Calculated properties

Compound  Symmetry  Theory  Wavelength of the reflectance dip [nm]  Reflectivity at the dip wavelength [%]
Bi3Ni2  No. 167  r²SCAN  570  60
YAsS  P4/nmm  r²SCAN  480  25